First-principles data

* AuCoMn4N2 in P-6m2: r2SCAN energy above hull (E_hull) 128 meV/atom, E_coh per atom 4.16 eV per atom, electronic density of states at the Fermi level N(EF) 0.42 per eV per atom, unrenormalised electronic heat capacity coefficient 8.00 mJ/(mol K²), density ρ 8.86 g/cm3, formation energy per atom including spin-orbit coupling -0.339 eV per atom
* Y6C2N in C2/m: r2SCAN+rVV10 energy above hull (E_hull) 21 meV/atom, E_coh per atom 5.86 eV per atom, electronic density of states at the Fermi level N(EF) 0.54 per eV per atom, unrenormalised electronic heat capacity coefficient 11.43 mJ/(mol K²), density ρ 4.76 g/cm3
* LaCaSi in Pnma: r2SCAN energy above hull (E_hull) 56 meV/atom, E_coh per atom 4.13 eV per atom, electronic density of states at the Fermi level N(EF) 0.28 per eV per atom, unrenormalised electronic heat capacity coefficient 1.98 mJ/(mol K²), density ρ 3.98 g/cm3
* WTbC2 in Pnma: r2SCAN (remark: 4f levels left out) energy above hull (E_hull) 5 meV/atom, electronic density of states at the Fermi level N(EF) 0.28 per eV per atom, unrenormalised electronic heat capacity coefficient 2.64 mJ/(mol K²), density ρ 11.62 g/cm3, formation energy per atom including spin-orbit coupling -0.372 eV per atom
* Ba2Pd3InGa4 in P-4m2: r2SCAN energy above hull (E_hull) 66 meV/atom, E_coh per atom 3.64 eV per atom, electronic density of states at the Fermi level N(EF) 0.68 per eV per atom, unrenormalised electronic heat capacity coefficient 16.1 mJ/(mol K²), density ρ 7.36 g/cm3
* Hf3InC in Cmcm: r2SCAN energy above hull (E_hull) 16 meV/atom, E_coh per atom 6.46 eV per atom, electronic density of states at the Fermi level N(EF) 0.50 per eV per atom, unrenormalised electronic heat capacity coefficient 5.90 mJ/(mol K²), density ρ 12.05 g/cm3, formation energy per atom including spin-orbit coupling -0.644 eV per atom
* Ga6RhY in P4/mmm: r2SCAN energy above hull (E_hull) 45 meV/atom, E_coh per atom 3.83 eV per atom, electronic density of states at the Fermi level N(EF) 0.28 per eV per atom, unrenormalised electronic heat capacity coefficient 5.20 mJ/(mol K²), density ρ 7.04 g/cm3
* Pd7Mg3Si4 in C2/m: r2SCAN energy above hull (E_hull) 49 meV/atom, E_coh per atom 4.37 eV per atom, electronic density of states at the Fermi level N(EF) 0.31 per eV per atom, unrenormalised electronic heat capacity coefficient 10.4 mJ/(mol K²), density ρ 7.04 g/cm3
* CrRb2I6 in Fm-3m: r2SCAN+U+rVV10 energy above hull (E_hull) 42 meV/atom, electronic density of states at the Fermi level N(EF) 0.69 per eV per atom, unrenormalised electronic heat capacity coefficient 14.76 mJ/(mol K²), density ρ 4.71 g/cm3, formation energy per atom including spin-orbit coupling -0.984 eV per atom
* Fe3Cr3Ta6C2 in Imm2: r2SCAN energy above hull (E_hull) 81 meV/atom, E_coh per atom 6.49 eV per atom, electronic density of states at the Fermi level N(EF) 0.37 per eV per atom, unrenormalised electronic heat capacity coefficient 12.2 mJ/(mol K²), density ρ 12.75 g/cm3, formation energy per atom including spin-orbit coupling -0.257 eV per atom
* Hf3Co2Au in P4/mmm: r2SCAN energy above hull (E_hull) 59 meV/atom, E_coh per atom 5.74 eV per atom, electronic density of states at the Fermi level N(EF) 0.62 per eV per atom, unrenormalised electronic heat capacity coefficient 8.76 mJ/(mol K²), density ρ 13.78 g/cm3, formation energy per atom including spin-orbit coupling -0.427 eV per atom
* Ga3OsBa in Pm-3m: r2SCAN energy above hull (E_hull) 0.0 meV/atom, E_coh per atom 4.20 eV per atom, electronic density of states at the Fermi level N(EF) 0.37 per eV per atom, unrenormalised electronic heat capacity coefficient 4.40 mJ/(mol K²), density ρ 7.82 g/cm3, formation energy per atom including spin-orbit coupling -0.464 eV per atom
* Pt4Pd7Ta in P-1: r2SCAN energy above hull (E_hull) 37 meV/atom, E_coh per atom 5.21 eV per atom, electronic density of states at the Fermi level N(EF) 0.95 per eV per atom, unrenormalised electronic heat capacity coefficient 26.9 mJ/(mol K²), density ρ 15.57 g/cm3, formation energy per atom including spin-orbit coupling -0.263 eV per atom
* Al2Pt8Mn in C2/m: r2SCAN energy above hull (E_hull) 78 meV/atom, E_coh per atom 5.70 eV per atom, electronic density of states at the Fermi level N(EF) 0.64 per eV per atom, unrenormalised electronic heat capacity coefficient 16.5 mJ/(mol K²), density ρ 16.91 g/cm3, formation energy per atom including spin-orbit coupling -0.597 eV per atom
* Pt2RhSr8 in C2/m: r2SCAN energy above hull (E_hull) 19 meV/atom, E_coh per atom 3.29 eV per atom, electronic density of states at the Fermi level N(EF) 0.45 per eV per atom, unrenormalised electronic heat capacity coefficient 11.6 mJ/(mol K²), density ρ 4.62 g/cm3, formation energy per atom including spin-orbit coupling -0.427 eV per atom
* PdRh2Hf3 in Cmmm: r2SCAN energy above hull (E_hull) 76 meV/atom, E_coh per atom 6.46 eV per atom, electronic density of states at the Fermi level N(EF) 0.86 per eV per atom, unrenormalised electronic heat capacity coefficient 12.18 mJ/(mol K²), density ρ 13.39 g/cm3, formation energy per atom including spin-orbit coupling -0.788 eV per atom
* PtLa3Ge in Pnma: r2SCAN energy above hull (E_hull) 62 meV/atom, E_coh per atom 5.20 eV per atom, electronic density of states at the Fermi level N(EF) 0.82 per eV per atom, unrenormalised electronic heat capacity coefficient 9.70 mJ/(mol K²), density ρ 7.63 g/cm3, formation energy per atom including spin-orbit coupling -0.920 eV per atom
* In4SrGe2 in Cmmm: r2SCAN energy above hull (E_hull) 121 meV/atom, E_coh per atom 2.91 eV per atom, electronic density of states at the Fermi level N(EF) 0.45 per eV per atom, unrenormalised electronic heat capacity coefficient 7.49 mJ/(mol K²), density ρ 6.27 g/cm3
* Zr2B in Cmcm: r2SCAN energy above hull (E_hull) 78 meV/atom, E_coh per atom 6.31 eV per atom, electronic density of states at the Fermi level N(EF) 0.69 per eV per atom, unrenormalised electronic heat capacity coefficient 4.86 mJ/(mol K²), density ρ 6.34 g/cm3
* TiFeSr2O6 in Fm-3m: r2SCAN+U energy above hull (E_hull) 36 meV/atom, electronic density of states at the Fermi level N(EF) 0.13 per eV per atom, unrenormalised electronic heat capacity coefficient 3.0 mJ/(mol K²), density ρ 5.31 g/cm3
* SnCoS in Pmn2_1: r2SCAN energy above hull (E_hull) 48 meV/atom, E_coh per atom 3.96 eV per atom, electronic density of states at the Fermi level N(EF) 0.41 per eV per atom, unrenormalised electronic heat capacity coefficient 2.88 mJ/(mol K²), density ρ 6.97 g/cm3, formation energy per atom including spin-orbit coupling -0.308 eV per atom
* In5Ag4Ca2 in Immm: r2SCAN energy above hull (E_hull) 67 meV/atom, E_coh per atom 2.79 eV per atom, electronic density of states at the Fermi level N(EF) 0.34 per eV per atom, unrenormalised electronic heat capacity coefficient 8.7 mJ/(mol K²), density ρ 7.10 g/cm3
* TiCr2CsO8 in C2/m: r2SCAN+U energy above hull (E_hull) 55 meV/atom, electronic density of states at the Fermi level N(EF) 0.15 per eV per atom, unrenormalised electronic heat capacity coefficient 4.4 mJ/(mol K²), density ρ 3.27 g/cm3
* SrZnAl in P-6m2: r2SCAN energy above hull (E_hull) 42 meV/atom, E_coh per atom 2.53 eV per atom, electronic density of states at the Fermi level N(EF) 0.59 per eV per atom, unrenormalised electronic heat capacity coefficient 4.20 mJ/(mol K²), density ρ 3.87 g/cm3